Calculated properties

| compound | symmetry | case | functional | lowest Γ-point phonon frequency excluding acoustic modes (imaginary reported as negative) [cm^-1] | Tr(κ_L)/3 at 300 K [W m⁻¹ K⁻¹] | κ_L (⊥ c, 300 K) [W m⁻¹ K⁻¹] | c-axis component of the lattice thermal conductivity tensor at 300 K [W m⁻¹ K⁻¹] | Tr(κ_L)/3 at 300 K with zero isotopic mass variance [W m⁻¹ K⁻¹] |
|---|---|---|---|---|---|---|---|---|
| B2NP | I-42d | -1% uniaxial strain along [100] | r2SCAN | 412.5 | 193.1 | 199.5 | 180.2 | 208.3 |